Calculated properties

formula & space group & functional & remark & total spin moment per formula unit [μB] \\
\hline
ScNbRu₂ & Fm3̄m, No. 225 & DFT-r2SCAN & - & 0.00 \\
Tl₂CdMnBr₆ & R3̄, No. 148 & r2SCAN+U+rVV10 & - & 0.00 \\
CdBeS₂ & Pna2₁, No. 33 & DFT-HSE06 & - & 0.00 \\
MnTi₄N₅ & R3̄m, No. 166 & DFT-r2SCAN & - & 0.00 \\
LiCaMgGa & F4̄3m, No. 216 & DFT-PBEsol & - & 0.00 \\
YCo₂Ge & Cmcm, No. 63 & DFT-r2SCAN & another spin order may be lower & 0.95 \\
V2Al & I4/mmm & DFT-r2SCAN & the magnetic order is undecided & 0.00 \\
TbIr₂B₂ & Fddd, No. 70 & SCAN+rVV10 & other calculations of this phase find no net moment & 6.05 \\